Simulation summary

## KRhS2 (space group P-3m1)
vdW-DF-cx results
unit-cell volume (Z = 1): 80.14 Å³

## Ti₃C₂As (space group P6₃/mmc, #194)
HSE06 results
unit-cell volume (12 atoms): 143.7 Å³

## Gd₂O₃ (space group P4̄m2, #115)
PET-OMat-S (machine-learned potential) results
unit-cell volume (5 atoms): 83.04 Å³

## AgAsS (space group Pnma, #62)
r2SCAN+D4 results
unit-cell volume (Z = 4): 276.5 Å³